DFT results

EAM (force field) predicts that CuFePd2 [P4/mmm] has a unit cell volume of 53.62 Å³, a number of atoms in the cell of 4 and a volume per atom of 13.40 Å³.
BEEF-vdW predicts that AsGaN3Sb3 [P3m1] has a conventional cell volume (Z = 1) of 164.7 Å³.
MACE-MPA-0 (machine-learned potential) gives Ga2AlInO6 [Cm] a unit cell volume of 231.8 Å³ and a number of atoms in the cell of 20.
r2SCAN predicts that F4K2O2W [C2/m] has a volume of the unit cell of 271.6 Å³ and a number of atoms in the cell of 18.
r2SCAN+U+rVV10 gives CaCl6MnTl [P-3] a unit cell volume of 489.2 Å³, a number of atoms in the cell of 18 and a volume per atom of 27.18 Å³.
r2SCAN predicts that Sc3Ni2IrSn3 [P-62m] has a unit cell volume (9 atoms) of 164.2 Å³ and a volume per atom of 18.24 Å³.
r2SCAN+SOC predicts that AlAu [Pnma] has a unit cell volume of 137.1 Å³ and a number of atoms in the cell of 8.
PET-OMat-S (machine-learned potential) gives AgNiV6 [Pm-3] a unit cell volume (Z = 1) of 108.8 Å³.